compound & space group & case & method & remark & result \\
\hline
Sc$_{6}$AgTe$_{2}$ & Pnma & - & DFT (r2SCAN) & - & Sc 3d partial density of states at the Fermi level per eV per Sc atom 1.06; Ag 4d partial density of states at the Fermi level per eV per Ag atom 0.070; Te 5s partial density of states at the Fermi level per eV per Te atom 0.008; Te 5p partial density of states at the Fermi level per eV per Te atom 0.043 \\
ErNiGa$_{4}$ & Cmcm & - & DFT (r2SCAN) & - & unscreened intraband plasma energy 4.88 eV; lowest principal unscreened plasma frequency 3.68 eV; lowest plasmon energy 14.73 eV; localized surface plasmon resonance quality factor −ε$_{1}$/ε$_{2}$ at 633 nm 0.11; percentage of solar radiation absorbed by an opaque slab 36 %; daylight transmission at 10 nm thickness 16 % \\
double perovskite Ba$_{2}$DyNbO$_{6}$ & - & - & DFT (r2SCAN) & - & bulk modulus K 151 GPa \\
HfTi2NbN4 & Pmm2 & on the lattice of HfZr2NbN4 & DFT (PBEsol) & - & ρ(300 K) 54.9 μΩ cm \\
YMn6Ge6 & P6/mmm & - & DFT (r2SCAN) & - & enthalpy of formation -0.28 eV atom⁻¹ \\
Sc5CoPt2In2 & P4/mbm & - & DFT (r2SCAN) & - & modulus of the indium nuclear quadrupole coupling e²Qq/h 86.1 MHz; highest zero-field quadrupole resonance frequency of the In nuclei 14.1 MHz \\
non-crystalline (ZnO)$_{0.362}$(Nb$_{2}$O$_{5}$)$_{0.174}$(Ta$_{2}$O$_{5}$)$_{0.168}$(ZrO$_{2}$)$_{0.295}$ & - & - & DFT (r2SCAN) & a learned potential made the glass & total dielectric constant (electronic + ionic) 19.2 \\
TiSe & P6$_{3}$/mmc & - & MACE-MPA-0 (machine-learned potential) & - & lowest ω$_{opt}$(Γ) (< 0 if imaginary) 163.8 cm⁻¹ \\
V3Ir on Cd2SeTe(110) & - & - & r2SCAN with HSE06 band edges & this method failed its lab check & Schottky barrier Φ$_{n}$ -0.29 eV; Schottky barrier Φ$_{p}$ 1.39 eV \\
MgTl$_{2}$CdF$_{6}$ & P4/mmm & - & DFT (LDA) & - & electron effective mass m* 0.49 mₑ \\
Ba$_{2}$CoSbO$_{6}$ & I4/mmm & Mössbauer hyperfine parameters of 121Sb & DFT (r2SCAN) & - & δ$_{IS}$ (Sb, rel. to InSb) 7.58 mm/s; Mössbauer quadrupole coupling of antimony -5.48 mm/s; V$_{zz}$(Sb) 12.5 ×10²¹ V/m²; asymmetry parameter of the electric field gradient at Sb 0.00 \\
BiCu2O4 & I41/a & (211) surface, ending in O over BiO, from the bulk band edges & DFT (r2SCAN) & - & E$_{vac}$ − E$_{VBM}$ 5.48 eV \\
Li2Ni(CO3)2 & P21/c & - & DFT (r2SCAN) & - & enthalpy of formation -1.69 eV atom⁻¹ \\
TiCo6Ga5 & Cmmm & - & DFT (r2SCAN) & - & mean Bader charge on titanium atoms 1.38 e; mean Bader charge on cobalt atoms -0.43 e; mean Bader charge on gallium atoms 0.23 e \\
ZrMn6Ge6 & Immm & - & DFT (r2SCAN) & - & Zr atomic magnetic moment μ(Zr) -0.20 μB \\
Li$_{3}$Ag & Fm$\bar{3}$m & - & r2SCAN+rVV10 & - & net magnetic moment μ 0.00 μB/atom \\
hcp Co & P63/mmc & - & DFT (r2SCAN) & - & intensity reflection coefficient at 450 nm 72 %; intensity reflection coefficient at 550 nm 67 %; intensity reflection coefficient at 633 nm 63 %; intensity reflection coefficient at 650 nm 63 % \\
BaRh$_{6}$Ge$_{4}$ & P$\bar{6}$m2 & - & HSE12s & - & electronic density of states near the Fermi level (within about 0.4 eV) 0.305 states/eV per atom \\
Sc3Ni8Sn & R3m & - & DFT (r2SCAN) & - & unscreened intraband plasma energy 2.71 eV; lowest principal unscreened plasma frequency 2.44 eV; lowest plasmon energy 13.59 eV; localized surface plasmon resonance quality factor −ε$_{1}$/ε$_{2}$ at 633 nm 0.23; percentage of solar radiation absorbed by an opaque slab 38 %; daylight transmission at 10 nm thickness 21 % \\
NaGeB$_{3}$ & R$\bar{3}$m & - & PBEsol's harmonic phonons, and in part a learned potential's expansion of a structure that it relaxed and DFT didn't & - & ΔE$_{g}$(ZPR) -238 meV; band gap shift ΔE$_{g}$ at 300 K with respect to the static-lattice value -325 meV; temperature derivative of the energy gap around 300 K -0.522 meV/K \\
Ag3BiO3 & I41 & C on O's site, site 8b at 0.04 0.91 0.66 & r2SCAN with HSE06 band edges & - & transition level ε(2+/+) measured from the VBM 0.85 eV; transition level ε(2+/+) measured down from the CBM 1.77 eV \\
Sr$_{2}$PdAl$_{2}$Ga & P$\bar{6}$m2 & - & DFT (r2SCAN) & - & atomic volume 26.1 Å3/atom \\
CaSnB$_{2}$S$_{6}$ & R$\bar{3}$ & - & DFT (r2SCAN) & - & vibrational Helmholtz energy A$_{vib}$ at 50 K 56 meV atom⁻¹; vibrational Helmholtz energy A$_{vib}$ at 100 K 53 meV atom⁻¹; vibrational Helmholtz energy A$_{vib}$ at 200 K 39 meV atom⁻¹; vibrational Helmholtz energy A$_{vib}$ at 298 K 16 meV atom⁻¹; vibrational Helmholtz energy A$_{vib}$ at 600 K -92 meV atom⁻¹; vibrational Helmholtz energy A$_{vib}$ at 1000 K -291 meV atom⁻¹ \\
Pr$_{4}$GaSe$_{3}$ & R$\bar{3}$m & - & DFT (r2SCAN) & - & calculated density 6.46 g/cm^3; energy above the convex hull of competing phases 83 meV atom⁻¹; density of states at the Fermi level 0.46 per eV per atom \\